Calculated properties

Task: estimate the r2SCAN+rVV10 result for AgHg2GaS4 in I-42m.
Answer: net moment per formula unit 0.00 μB

Task: estimate the r2SCAN+rVV10 result for In2S3 (indium sulfide) in R3m.
Answer: net moment per formula unit 0.00 μB